Compound & Space group & Functional & Electronic heat capacity coefficient γ [mJ/(mol K²)] & experiment \\
\hline
Ti$_5$Pt$_3$ & P-4m2 & PBEsol+DMFT & 16.400 & - \\
NbTi$_3$ & I4/mmm & PBEsol+DMFT & 21.488 & Ti0.75Nb0.25 (alloy): Sommerfeld coefficient = 8.45 mJ/(mol K²) (low-temperature specific heat) \\
ZrNb$_3$Ti$_2$Ge$_4$ & Amm2 & PBEsol+DMFT & 9.59 & - \\
Fe3As2 & P-3m1 & PBEsol+DMFT & 30.890 & - \\